DFT results

At the DFT-r2SCAN level, ordered Ba0.4Ca0.6 (Cmce) shows an energy above hull of 62 meV/atom, a cohesive energy of 2.00 eV/atom, a states at Fermi level of 0.69 per eV per atom, an unenhanced Sommerfeld coefficient of 1.62 mJ/(mol K²) and a density of 2.44 g/cm³.
At the DFT-r2SCAN level, V5FeRu4 (P4/mmm) shows an energy above hull of 55 meV/atom, a cohesive energy of 5.58 eV/atom, a states at Fermi level of 1.08 per eV per atom, an unenhanced Sommerfeld coefficient of 25.5 mJ/(mol K²) and a density of 8.99 g/cm³.
According to DFT-r2SCAN, Nb2NiSi2 (C2/m) has an energy above hull of 25 meV/atom, a cohesive energy of 6.11 eV/atom, a states at Fermi level of 0.17 per eV per atom, an unenhanced Sommerfeld coefficient of 2.00 mJ/(mol K²) and a density of 7.04 g/cm³.
According to DFT-r2SCAN, Ta3Mn7FeAl (P3m1) has an energy above hull of 54 meV/atom, a cohesive energy of 4.64 eV/atom, a states at Fermi level of 0.73 per eV per atom, an unenhanced Sommerfeld coefficient of 20.5 mJ/(mol K²), a density of 10.32 g/cm³ and a formation energy with spin-orbit coupling of -0.084 eV/atom.